According to PET-OMat-S (machine-learned potential), Co7Cu3 (space group Amm2) has a cell volume V of 222.3 Å³, a number of atoms in the cell of 20 and a volume per atom of 11.12 Å³. At the DFT-r2SCAN level, WMoNiP3 (space group C2/m) shows a cell volume V of 336.2 Å³ and a number of formula units Z of 4. According to DFT-HSE06, MgSnP2 (space group I-42d) has a cell volume V (16 atoms) of 399.0 Å³ and a volume per atom of 24.94 Å³. At the DFT-r2SCAN level, orthorhombic B3 In1 N3 P1 (space group Amm2) shows a cell volume V (Z = 2) of 231.8 Å³ and a volume per atom of 14.49 Å³. According to DFT-PBEsol, tetragonal Mg4 Sc5 (space group I4/mmm) has a cell volume V (18 atoms) of 414.5 Å³. According to DFT-r2SCAN, AgNbO4 (space group P21/m) has a cell volume V (12 atoms) of 151.6 Å³. According to r²SCAN+rVV10, orthorhombic In1 Te3 (space group Cmcm) has a cell volume V (Z = 4) of 491.4 Å³. At the DFT-HSE06 level, orthorhombic Mg1 S2 Zn1 (space group Pmn2₁) shows a cell volume V of 170.5 Å³ and a number of formula units Z of 2. At the DFT-PBEsol level, cubic Nb (space group Fm3̄m) shows a cell volume V (4 atoms) of 72.33 Å³. According to DFT-r2SCAN, orthorhombic C1 Ge5 Sn2 (space group Cmm2) has a cell volume V of 358.6 Å³ and a number of atoms in the cell of 16. According to DFT-PBEsol, Zn2InBi2 (space group I4/mmm) has a cell volume V (Z = 2) of 251.7 Å³ and a volume per atom of 25.17 Å³. According to DFT-r2SCAN, hexagonal Ba2 Cu1 Ni1 (space group P6₃/mmc) has a cell volume V of 274.5 Å³ and a number of formula units Z of 2. According to r²SCAN+D3(BJ), triclinic C₁₁H₂₀N₂O₃ (space group P1) (remark: doubtful: the cell isn't fully relaxed) has a cell volume V of 292.6 Å³ and a number of formula units Z of 1. At the PET-OMAD-S (machine-learned potential) level, La2PtSe (space group P63/mmc) shows a cell volume V of 221.4 Å³, a number of atoms in the cell of 8 and a volume per atom of 27.67 Å³. According to r²SCAN+rVV10, tetragonal Au1 Cs5 I2 Se1 (space group P4/nmm) has a cell volume V of 818.8 Å³ and a number of formula units Z of 2. According to DFT-r2SCAN, rhombohedral Lu1 Nb1 O6 Sn2 (space group R3̄) has a cell volume V (hexagonal axes, 30 atoms) of 423.0 Å³.